{"formula": "Ta2W2CN3", "sg": "P3m1", "xc": "PBE", "volume of the conventional unit cell [Å³]": 84.48, "number of atoms in the cell": 8}
{"formula": "aluminum hafnium nitride (Al2Hf5N3)", "sg": "R-3m", "xc": "r2SCAN", "volume of the conventional unit cell (hexagonal axes) [Å³]": 443.7, "number of atoms in the cell": 30}
{"formula": "chalcopyrite silver indium selenide", "xc": "HSE06+D3", "cell volume (16 atoms) [Å³]": 430.4, "volume per atom [Å³]": 26.90}
{"formula": "CdNpMoO6", "sg": "P42nm", "xc": "r2SCAN+U", "unit cell volume [Å³]": 236.7, "number of formula units Z": 2}
{"formula": "HfTiRuNi", "sg": "P4mm", "xc": "PBEsol", "unit cell volume [Å³]": 59.14, "number of formula units Z": 1}
{"formula": "Fe-Ni compound Fe2Ni", "sg": "P-3m1", "xc": "PBE", "unit cell volume [Å³]": 34.62, "number of formula units Z": 1}
{"formula": "Mg-Rh-Au compound Mg2RhAu4", "sg": "I4/mmm", "xc": "optB86b-vdW", "unit cell volume [Å³]": 252.7, "number of formula units Z": 2}
{"formula": "GeOsSe", "sg": "Pca2_1", "xc": "r2SCAN+rVV10", "unit cell volume [Å³]": 208.4, "number of formula units Z": 4}